Calculated properties

compound  symmetry  theory  remark  result
MgO  R3m, No. 160  r2SCAN meta-GGA  -  unit-cell volume (hexagonal axes) 212.4 Å³; number of atoms in the cell 18
SnPtS4  P2/m, No. 10  PBE+D3(BJ)  -  unit-cell volume (6 atoms) 120.2 Å³
SrNa2SiTe4  I222, No. 23  WC  -  unit-cell volume (Z = 2) 528.6 Å³
rutile NiF2  P42/mnm  MACE-MPA-0 (machine-learned potential)  not the ground state  unit-cell volume (Z = 2) 68.01 Å³
BaNi3O6  C2/m  r2SCAN+U  -  unit-cell volume (20 atoms) 260.6 Å³
Ca2Pt2Si  Fdd2, No. 43  r2SCAN meta-GGA  -  unit-cell volume 837.6 Å³; number of atoms in the cell 40
CuPt-ordered In2SbAs  -  DFT (PBEsol)  -  unit-cell volume (hexagonal axes, 12 atoms) 373.4 Å³
HfNbTiN3  Imm2  PET-OMat-S (machine-learned potential)  -  unit-cell volume 130.2 Å³; number of formula units Z 2